Computed values

[r²SCAN+rVV10] AgPSe2 (P2_12_12_1, no. 19): shear modulus = 6.4 GPa, Young's modulus = 15.0 GPa, Poisson ratio = 0.17, density = 4.83 g/cm³, hydrostatic bulk modulus = 6.4 GPa, universal anisotropy index = 3.9
[r²SCAN] Hf3Au2Al4 (C2/m): shear modulus = 74.2 GPa, Young's modulus = 189 GPa, Poisson ratio = 0.27, density = 10.8 g/cm³, hydrostatic bulk modulus = 136 GPa, universal anisotropy index = 0.29
[r²SCAN] Ga2CoPr (Cmmm, no. 65): shear modulus = 47 GPa, Young's modulus = 120 GPa
[r²SCAN] SnSiO3 (P2/c, no. 13): shear modulus = 33.6 GPa, Young's modulus = 80.6 GPa, Poisson ratio = 0.20, density = 4.35 g/cm³, hydrostatic bulk modulus = 43.0 GPa, universal anisotropy index = 0.42
[r²SCAN+rVV10] GaCa2SrN (P4/mmm, no. 123): shear modulus = 35.5 GPa, Young's modulus = 86.4 GPa, Poisson ratio = 0.22, density = 3.42 g/cm³, hydrostatic bulk modulus = 50.4 GPa, universal anisotropy index = 0.09
[r²SCAN+rVV10] Ga15P5Se11 (Cm): shear modulus = 26 GPa, Young's modulus = 65 GPa
[r²SCAN] Gd16Bi15AlO48 (R3): shear modulus = 37 GPa, Young's modulus = 94 GPa
[r²SCAN] Zn5Ir2Ni (I4/mmm, no. 139): shear modulus = 47.0 GPa, Young's modulus = 130 GPa, Poisson ratio = 0.38, density = 12.2 g/cm³, hydrostatic bulk modulus = 184 GPa, universal anisotropy index = 20
[r²SCAN+rVV10] In2Te (P-3m1): shear modulus = 18 GPa, Young's modulus = 45 GPa
[r²SCAN] NbTaCu6Se8 (F-43m, no. 216): shear modulus = 25 GPa, Young's modulus = 61 GPa
[r²SCAN+rVV10] CdS2O3·2H2O (P2_1/c, no. 14): shear modulus = 14 GPa, Young's modulus = 36 GPa
[r²SCAN] Fe4ScSi2 (Pnnm, no. 58): shear modulus = 81.3 GPa, Young's modulus = 204 GPa, Poisson ratio = 0.26, density = 5.84 g/cm³, hydrostatic bulk modulus = 139 GPa, universal anisotropy index = 0.91